First-principles data

cubic antiperovskite Ca3GeO [No. 221] was studied in WC, where its volume of the conventional unit cell equals 101.9 Å³ and its number of atoms in the cell equals 5.

Within vdW-DF3-opt2, In3Gd [No. 221] is found to have a volume of the conventional unit cell (Z = 1) of 98.92 Å³.

Within r²SCAN, zinc-blende CdS [F-43m] is found to have a volume of the conventional unit cell of 203.6 Å³ and a number of atoms in the cell of 8.

Nb6AlSb [Pm-3] was studied in rSCAN, where its volume of the conventional unit cell equals 145.0 Å³ and its number of atoms in the cell equals 8.

Within vdW-DF-cx, In2ZnO2Cl4 [No. 12] is found to have a volume of the conventional unit cell of 357.3 Å³, a number of atoms in the cell of 18 and a volume per atom of 19.85 Å³.

Within r²SCAN, TaUBiO6 [No. 7] is found to have a volume of the conventional unit cell (Z = 2) of 243.5 Å³.

Within r²SCAN, CsMg4SbBi2 [No. 123] is found to have a volume of the conventional unit cell of 265.8 Å³ and a number of atoms in the cell of 8.

Within r²SCAN, kagome metal Bi5Ti3Cs is found to have a volume of the conventional unit cell of 284.4 Å³ and a number of formula units Z of 1.

anorpiment (As2S3) [P-1] was studied in r2SCAN+rVV10, where its volume of the conventional unit cell equals 493.8 Å³ and its number of formula units Z equals 4.

Within r²SCAN, Cd2SnZn2Te5 [Cm] (remark: doubtful: this method may have relaxed the cell to another structure than the given one) is found to have a volume of the conventional unit cell of 671.6 Å³ and a number of formula units Z of 2.

Within GGA-PBEsol, α-Ta2C [No. 164] is found to have a volume of the conventional unit cell (3 atoms) of 40.83 Å³.

Within GGA-PBEsol, Bi3AuCo [No. 11] is found to have a volume of the conventional unit cell (10 atoms) of 238.3 Å³.